| Compound | Symmetry | Theory | Remark | Result |
|---|---|---|---|---|
| monoclinic Sn₂I₃Br₃ | Pm | PBE+D3(BJ) | - | unit cell volume 292.6 Å³; number of formula units Z 1 |
| cubic Y₃AlC | Pm3̄m | r2SCAN+rVV10 | - | conventional cell volume 115.9 Å³; number of formula units Z 1; volume per atom 23.18 Å³ |
| P3O7 | Cc | r2SCAN+rVV10 | - | unit cell volume (Z = 8) 1026 Å³ |
| rhombohedral MoPd | R3̄m | r²SCAN | - | unit cell volume (hexagonal axes, 6 atoms) 90.93 Å³ |
| monoclinic Pb₂Sn₃HgTe₆ | Cm | SevenNet-l3i5 (machine-learned potential) | - | volume of the unit cell 798.4 Å³; number of formula units Z 2; volume per atom 33.27 Å³ |
| orthorhombic PrNiSi₂ | Amm2 | MACE-MPA-0 (machine-learned potential) | - | unit-cell volume 164.9 Å³; number of atoms in the cell 8; volume per atom 20.62 Å³ |
| Hg4Mg8Te7SSe4 | P3m1 | PBEsol | - | unit cell volume 734.4 Å³; number of atoms in the cell 24 |
| monoclinic LaYMn₂Si₂C | Cm | r²SCAN | - | conventional cell volume 247.9 Å³; number of atoms in the cell 14 |
| cubic SiGa | F4̄3m | SevenNet-0 (machine-learned potential) | - | unit-cell volume 178.9 Å³; number of atoms in the cell 8 |
| tetragonal Pb₂ZrTiO₆ (PZT 50/50) | I4mm | PET-OMAD-S (machine-learned potential) | doubtful: it relaxed to a cell whose proportions differ from the given one's by over 8% | cell volume V (20 atoms) 266.4 Å³ |
| HfZrNb2O8 | Pm | PBEsol | - | volume of the unit cell 131.0 Å³; number of formula units Z 1 |
| rhombohedral Y₆WO₁₂ | R3̄ | HISS | - | unit cell volume (hexagonal axes) 760.4 Å³; number of atoms in the cell 57 |